Calculated properties

DFT (r2SCAN) run on CeHf7O16 (space group P-1) finished: theoretical band gap with SOC = 2.22 eV
hybrid DFT (HSE06) run on CaMg14ZnO16 (calcium magnesium zinc oxide) (space group P4/mmm, tetragonal) finished: theoretical band gap with SOC = 5.57 eV
hybrid DFT (HSE06) run on CuGa0.625B0.375Se2 (space group I-42d, tetragonal), random solid solution finished: theoretical band gap with SOC = 1.77 eV
DFT (r2SCAN) run on Ni4Ir intermetallic (space group I4/m, tetragonal) finished: theoretical band gap with SOC = 0.00 eV
hybrid DFT (HSE06) run on BaSnSe2F (space group P4/nmm, tetragonal) finished: theoretical band gap with SOC = 0.00 eV
DFT (r2SCAN) run on La4Ni3Au (space group Pmm2) finished: theoretical band gap with SOC = 0.00 eV
DFT (r2SCAN) run on TaNi8 (space group I4/mmm) finished: theoretical band gap with SOC = 0.00 eV
DFT (r2SCAN) run on Sc5MgAu4 intermetallic (space group P4/mmm, tetragonal) finished: theoretical band gap with SOC = 0.00 eV
DFT (r2SCAN) run on Ac2MgGa7 intermetallic (space group P-4m2, tetragonal) finished: theoretical band gap with SOC = 0.00 eV
DFT (r2SCAN) run on Hf4AuC2Bi (space group P-6m2, hexagonal) finished: theoretical band gap with SOC = 0.00 eV
r2SCAN+U run on Sr2NiSbO6 (space group C2/m, monoclinic) finished: theoretical band gap with SOC = 0.00 eV
r2SCAN+rVV10 run on Ca3Bi2Sb (calcium bismuth antimonide) (space group P6_3/mcm, hexagonal) finished: theoretical band gap with SOC = 0.00 eV
r2SCAN+rVV10 run on Pd2PtBi6 intermetallic (space group P-31m, trigonal) finished: theoretical band gap with SOC = 0.00 eV
hybrid DFT (HSE06) run on Zr3TaN2 (zirconium tantalum nitride) (space group Cmcm, orthorhombic) finished: theoretical band gap with SOC = 0.00 eV
r2SCAN+rVV10 run on Ti3Te5 (titanium telluride) (space group P-1, triclinic) finished: theoretical band gap with SOC = 0.00 eV
r2SCAN+rVV10 run on Rb3Np2ZrS6 (rubidium neptunium zirconium sulfide) (space group C2/m, monoclinic) finished: theoretical band gap with SOC = 0.00 eV